[DFT (PBE)] PdZrF₆ in R3̄: unit-cell volume (hexagonal axes) = 431.3 Å³, number of atoms in the cell = 24
[DFT-LDA] Ge5Sn in I-4m2: unit-cell volume = 293.2 Å³, number of atoms in the cell = 12
[r²SCAN+D4] Sr-åkermanite (Sr2MgSi2O7) in P-421m: unit-cell volume = 328.8 Å³, number of formula units Z = 2, volume per atom = 13.70 Å³
[DFT (r2SCAN)] VWO₄ in Cmmm: unit-cell volume (12 atoms) = 127.8 Å³
[r²SCAN+rVV10] In₂TeSe₅ in P3m1: unit-cell volume (16 atoms) = 439.8 Å³
[r²SCAN+rVV10] C9H11Cd2NO13 in P-1: unit-cell volume (Z = 2) = 676.8 Å³
[DFT (r2SCAN)] Ti₄C₃N in Pm3̄m: unit-cell volume = 79.82 Å³, number of atoms in the cell = 8
[DFT (PBE)] LaAuGe in F-43m: unit-cell volume = 317.2 Å³, number of atoms in the cell = 12
[r²SCAN+rVV10] Sr₂MnO₂Cl₂ in I4/mmm: unit-cell volume (14 atoms) = 256.5 Å³
[DFT (PBEsol)] La3As2S in P-3m1: unit-cell volume (6 atoms) = 163.1 Å³, volume per atom = 27.18 Å³
[HISS] SnSi₄O₉ in C2: unit-cell volume = 309.1 Å³, number of formula units Z = 2
[SevenNet-l3i5 (machine-learned potential)] GeSi₂O₆ in C2: unit-cell volume = 245.7 Å³, number of atoms in the cell = 18